r²SCAN gives Ca2NiRuGe2 in P-4m2 an electrons per atom (filled shells, Ni 3d) of 8.9, a band centre from the Fermi level (filled shells, Ni 3d) of -2.20 eV, an electrons per atom (filled shells, Ru 4d) of 7.6, a band centre from the Fermi level (filled shells, Ru 4d) of -2.60 eV, an electrons per atom (filled shells, Ge 4s) of 1.5 and a band centre from the Fermi level (filled shells, Ge 4s) of -9.17 eV.
r²SCAN gives Y3Sc3RhSi2 in Amm2 an elastic constant (C44) of 47.0 GPa, an elastic constant (C55) of 60.3 GPa and an elastic constant (C66) of 59.6 GPa.
HSE06 gives PbGe4SiN8 in I-4 ([001] axis strained uniaxially by -0.8%) a volume of 11.7 Å³/atom.
r²SCAN predicts that BaPt2As2 in C2/m has a states at the Fermi level of 0.061 per eV per atom.
r2SCAN-L predicts that a lanthanum atom occupying a scandium lattice site (La_Sc) in Sc2PBi in R-3m (1 out of 14) has a density of states within about 0.4 eV of the Fermi level of 0.372 states/eV per atom.
r2SCAN with HSE06 band edges gives a barium-site vacancy (V_Ba) in Ba3Y2O6 in I4/mmm (4e site at (0, 0, 0.18), most favorable growth conditions for the defect) (remark: further charges may be stable) a formation energy with Fermi level at valence band top (charge -1) of 3.60 eV and a formation energy with Fermi level at valence band top (charge -2) of 4.31 eV.
r2SCAN with HSE06 band edges predicts that Nb3Ga on GaP(001) (remark: this method failed its lab check) has an electron barrier of 0.96 eV and a hole barrier of 1.27 eV.
r²SCAN predicts that ZnIn2TiO6 in R3 has a bulk modulus of 128 GPa.
r2SCAN with HSE06 band edges gives an interstitial hydrogen atom (H_i) in delafossite AgScO2 a transition level above valence band (+1/-1) of 2.44 eV and a transition level below conduction band (+1/-1) of 1.07 eV.
r²SCAN gives CsNp(PO4)2 in P-3 an energy above hull of 12 meV/atom, a cohesive energy of 5.57 eV/atom, a density of 4.40 g/cm³ and a formation energy with spin-orbit coupling of -2.689 eV/atom.
r²SCAN gives Ti3Ru4Zn in R-3m (remark: metallic, and in good metals electrons carry most of the heat) a bulk over shear modulus of 2.31, a longitudinal sound speed of 6.24 km/s, a transverse sound speed of 3.27 km/s, a mean sound speed of 3.66 km/s, a Debye temperature of 451 K and a minimum lattice thermal conductivity of 1.2 W/(m K).
HSE06 + spin-orbit coupling predicts that holes in Al3BC in P63/mmc has a highest power factor over relaxation time (300 K) of 12 ×10¹⁰ W/(m K² s), a highest power factor over relaxation time (600 K) of 35 ×10¹⁰ W/(m K² s) and a highest power factor over relaxation time (900 K) of 57 ×10¹⁰ W/(m K² s).
r2SCAN+rVV10 with HSE06 band edges gives a film of LaPt2(111) on Ar(111) (remark: this method failed a lab check: a barrier's change between two metals on one substrate) an electron barrier of 2.73 eV and a hole barrier of 7.69 eV.
r²SCAN gives Li2CdSiS2Se2 in Cc ((001)-plane biaxial strain: -0.75%) a lattice constant a of 11.15 Å, a lattice constant b of 7.878 Å, a lattice constant c of 7.975 Å, a density of 3.568 g/cm³, a mean distance to the nearest neighbour of 2.291 Å and a shortest distance from Li to its first shell of neighbours of 2.366 Å.
PBEsol gives RuCoNiCu2Al5 in Amm2 ([001] axis strained uniaxially by -2.4%) a calculated band gap of 0.00 eV.
r²SCAN gives GaVO4 in C2/m (at 300 K) a cubic forces at classical thermal displacements percent of harmonic of 13, a four phonon percent of heat carrying phonons scattering of 11 and a tunnelling percent of conductivity of 13.
r2SCAN+rVV10 shifted to the HSE06 gap gives CuScTe2 in C2/m a calculated onset above band gap of 0.54 eV, an onset of direct absorption at 10 per μm of 1.60 eV, a direct absorption at 589 nm of 35 per μm and an efficiency of an ideal solar cell 0.5 μm thick by direct absorption of 16.7 %.
r²SCAN gives Ba5Ru2O10 in P6_3/mmc a net magnetic moment of 0.00 μB/atom.
r²SCAN predicts that Ba2Si3O8 in P21 (remark: signs depend on the cell's orientation) has a Pockels coefficient (r32) of 0.00 pm/V and a Pockels coefficient (r52) of 0.00 pm/V.
HSE06 gives Rb3CePu3S8 in R-3m a calculated band gap of 1.00 eV.
r2SCAN+rVV10 gives B2TeS2 in P-1 a density of 3.64 g/cm³, an energy above competing phases of 28 meV/atom and a cohesive energy of 4.62 eV/atom.
r²SCAN predicts that potassium hexafluoroniobate in P4_2/mcm has a calculated band gap of 6.12 eV.
HSE06 + spin-orbit coupling gives the interface of Zn0.625Hg0.375S with AlP0.3125As0.6875 (substrate: GaAs(110)) a hole barrier from the first layer into the second of -0.543 eV, a calculated first layer's gap of 1.797 eV and a calculated second layer's gap of 1.983 eV.
r²SCAN gives TaRu2P in Pnma an elastic constant (C11) of 491 GPa, an elastic constant (C12) of 193 GPa, an elastic constant (C13) of 169 GPa, an elastic constant (C22) of 390 GPa, an elastic constant (C23) of 207 GPa and an elastic constant (C33) of 482 GPa.